Computed values

rhombohedral Ag2CsSbCl6 (R3, No. 146) | r2SCAN+rVV10 | mh* (ab plane): 2.1 m_0 | effective mass of holes in the c direction: 1.4 m_0